{"compound": "Cu₂Fe₄Y", "space_group": "P4₂/mnm", "method": "r2SCAN meta-GGA", "magnetic moment [μB/formula unit]": 10.88}
{"compound": "FeIr₂Nb", "space_group": "Cmcm", "method": "MVS", "remark": "another spin order may be lower", "magnetic moment [μB/formula unit]": 2.29}
{"compound": "Lu5Ge3O", "space_group": "I4/mcm", "method": "r2SCAN meta-GGA", "magnetic moment [μB/formula unit]": 1.01}
{"compound": "EuK₂IO₆", "space_group": "Fm-3m", "method": "r2SCAN meta-GGA", "remark": "the magnetic order is undecided", "magnetic moment [μB/formula unit]": 6.0}
{"compound": "NbAl₂Sr₃O₉", "space_group": "P-3m1", "method": "r2SCAN meta-GGA", "magnetic moment [μB/formula unit]": 0.00}
{"compound": "NiMoSi", "space_group": "F-43m", "method": "r2SCAN meta-GGA", "remark": "another spin order may be lower", "magnetic moment [μB/formula unit]": 1.87}
{"compound": "3R-TaSe2", "space_group": "R3m", "method": "rev-vdW-DF2", "magnetic moment [μB/formula unit]": 0.00}
{"compound": "KHgC₂N₂I", "space_group": "Cmcm", "method": "r2SCAN+rVV10", "magnetic moment [μB/formula unit]": 0.00}
{"compound": "NH₂Se₂Br₂", "space_group": "P-1", "method": "r2SCAN+D4", "magnetic moment [μB/formula unit]": 0.00}
{"compound": "cesium dibromoiodide", "space_group": "R-3m", "method": "r2SCAN meta-GGA", "magnetic moment [μB/formula unit]": 0.00}
{"compound": "Zr₃Ca₇Sb₂O₁₈", "space_group": "P2₁/c", "method": "r2SCAN meta-GGA", "magnetic moment [μB/formula unit]": 0.00}
{"compound": "Heusler MnRh₂Ge", "method": "DFT (PBEsol)", "remark": "in its own antiferromagnetic order", "magnetic moment [μB/formula unit]": 0.00}
{"compound": "PuU₃Tl₃Te₈", "space_group": "R-3m", "method": "r2SCAN+rVV10", "magnetic moment [μB/formula unit]": 13.00}
{"compound": "half-Heusler IrZrAs", "method": "r2SCAN meta-GGA", "magnetic moment [μB/formula unit]": 0.00}
{"compound": "Co₃FeSi₂", "space_group": "C2/m", "method": "DFT-LDA", "remark": "another spin order may be lower", "magnetic moment [μB/formula unit]": 3.58}
{"compound": "Ni₄PdSr", "space_group": "P-6m2", "method": "MS-PBEl", "remark": "another spin order may be lower", "magnetic moment [μB/formula unit]": 2.52}